DFT results

1. AgIn5Se4S4 (space group P-42m): r2SCAN+rVV10 specific heat at constant volume at 298 K 0.291 J/(g K)
2. Cs2Rb2ZnP2 (space group R-3m): r2SCAN+rVV10 mean Bader effective charge Q_B of Cs 0.70 e, mean Bader effective charge Q_B of Rb 0.74 e, mean Bader effective charge Q_B of Zn 0.09 e, mean Bader effective charge Q_B of P -1.48 e
3. Rb2MnFeCl6 (space group Immm): r2SCAN+U+rVV10 E_hull 4 meV per atom, ρ 3.32 g/cm3
4. CaLaCrSnO₆ (space group Pc, monoclinic): r2SCAN+U shifted to the HSE06 gap n_∞ 2.02, clamped-ion dielectric permittivity ε(∞) 4.09, RI at 589 nm 2.06, double refraction at long wavelengths 0.015, birefringence at 589 nm 0.015, reciprocal dispersive power 37
5. Co₂Cu₃ (space group R3̄m, rhombohedral): r2SCAN+rVV10 (remark: doubtful: it includes the strain energy of another functional's geometry) E_f 0.05 eV per atom
6. Ga₄BP₅(112̄0) slab (space group R3m, rhombohedral), 5.6 Å slab: PBEsol surface electron affinity 4.87 eV
7. ordered Sr₀.₅Ca₀.₅MoO₄(101) slab (space group I4̄m2, tetragonal), top layer Sr, then 2 O, from the bulk band edges: r²SCAN surface electron affinity 1.84 eV
8. La₂GeTe (space group R3̄m, rhombohedral): r2SCAN+rVV10 occupied Ge 4p band center relative to the Fermi level -0.75 eV, Te 5s orbital occupancy per atom 1.6, occupied Te 5s band center relative to the Fermi level -11.18 eV, Te 5p orbital occupancy per atom 4.5, occupied Te 5p band center relative to the Fermi level -2.92 eV